HfOS [P213, cubic] was studied in r2SCAN meta-GGA, where its volume of the conventional unit cell (Z = 4) equals 183.4 Å³.
Pt15OsB16 [Cm, monoclinic] was studied in r2SCAN meta-GGA, where its cell volume (64 atoms) equals 741.8 Å³.
Within DFT (PBE), B1 ZrN is found to have a unit cell volume of 97.08 Å³ and a number of formula units Z of 4.
TlAlGaHf [F222, orthorhombic] was studied in BEEF-vdW, where its unit cell volume equals 314.3 Å³ and its number of formula units Z equals 4.